At the r2SCAN+rVV10 level, SnPb₃Te₄(2 1 0) surface in No. 221 (outermost layer half a layer of Pb₂Te₂, subsurface PbSnTe₂, from the bulk band edges) shows a surface ionization potential (IP) of 4.08 eV.
At the HSE06 level, C₂₄H₁₈CuN₂O₈(1 0 1) surface in No. 2 (outermost layer NH (out of C₅O₂NH₄), subsurface C (out of C₃OH), H (out of OH₂) and C, from the bulk band edges) shows a surface ionization potential (IP) of 5.72 eV.
According to HSE06, MnCaSi(0 0 1) surface in No. 129 (outermost layer Ca, subsurface Si, from the bulk band edges) has a surface ionization potential (IP) of 2.32 eV.
According to HSE06, ZnK₃H₅(1 1 0) surface in No. 140 (outermost layer K₂H₂, subsurface K, from the bulk band edges) has a surface ionization potential (IP) of 4.88 eV.
According to HSE06, Ba₄Si₂Te₅Se₃(1 0 0) surface in No. 1 (outermost layer Te (out of TeSe), subsurface Ba₂SiTe₂, from the bulk band edges) has a surface ionization potential (IP) of 5.72 eV.
According to EV93, Ta₃O₇F(0 1 0) surface in No. 65 (10.7 Å film) has a surface ionization potential (IP) of 5.09 eV.
According to r²SCAN, BiYO₄(1 1 1) surface in No. 13 (outermost layer half a layer of O, subsurface O, half a layer of O and O, from the bulk band edges) has a surface ionization potential (IP) of 7.05 eV.
According to HSE06+D3(BJ), a sheet of In4S3Se3 in Pm (1 layer) (remark: doubtful) has a surface ionization potential (IP) of 5.42 eV.
At the HSE06 level, C₁₈H₁₂CuKN₂O₂(0 0 1) surface in No. 2 (outermost layer H (out of CH), subsurface H, H (out of CH), C, C, C, C (out of CH), 2 H, C, C (out of CH) and CH, from the bulk band edges) shows a surface ionization potential (IP) of 4.40 eV.
At the r2SCAN+U level, the (101) surface of ZnNi4O5 in C2/m (ending in ZnNi4O5 over ZnNi4O5, from the bulk band edges) shows a surface ionization potential (IP) of 5.11 eV.
At the r2SCAN+rVV10 level, Ca₂Sr₂GeTe₂(1 1 0) surface in No. 43 shows a surface ionization potential (IP) of 3.58 eV.
At the HSE06 level, the (10-12) surface of ZnSbAsO6 in P-31c (ending in 2 O over O, from the bulk band edges) shows a surface ionization potential (IP) of 9.35 eV.
At the r2SCAN+rVV10 level, the (010) surface of MnGa2O4 in C2/m (6.0 Å film) (remark: not the ground state) shows a surface ionization potential (IP) of 4.79 eV.
At the r²SCAN level, Lu₂O₂CN₂(011̄1) surface in No. 164 shows a surface ionization potential (IP) of 5.77 eV.
At the PBEsol level, Lu₂O₂Se(112̄0) surface in No. 164 (7.4 Å film) shows a surface ionization potential (IP) of 4.48 eV.
At the r²SCAN level, rhombohedral B₄C(0001) surface (outermost layer half a layer of C, subsurface 3 B, from the bulk band edges) shows a surface ionization potential (IP) of 6.21 eV.
At the HSE06 level, the (001) surface of V2O5 in Pnma (ending in half a plane of O over O, O, V, 2 O, V, V, 2 O, V, O, O, 2 O and O, from the bulk band edges) shows a surface ionization potential (IP) of 9.80 eV.
According to HSE06, titanite-type TaAlCaO₅(0 0 1) surface (outermost layer half a layer of CaAlO, subsurface O, from the bulk band edges) has a surface ionization potential (IP) of 7.78 eV.
At the HSE06 level, the (001) surface of C14H14Cl2N4Pb in P2/c (ending in H over C, NH, C (out of CCl), 2 H, CH, C, H, C, H, CN, C, C, CN, H, C, H, C, CH, 2 H, CCl, NH, C, H, Pb, H, C, NH, CCl and 2 H, from the bulk band edges) shows a surface ionization potential (IP) of 6.39 eV.
According to HSE06, V₂BiYO₈(1 0 0) surface in No. 119 (7.2 Å film) has a surface ionization potential (IP) of 8.10 eV.
According to r2SCAN+U+rVV10, the (100) surface of Sr3CuO2(O2)2 in P21/c has a surface ionization potential (IP) of 4.56 eV.
At the r²SCAN level, Ti₆Sr₂O₁₃(2 0 1̄) surface in No. 12 shows a surface ionization potential (IP) of 3.28 eV.
At the HISS level, Ga₂InAs₃(1 1 0) surface in No. 20 (11.0 Å film) shows a surface ionization potential (IP) of 5.11 eV.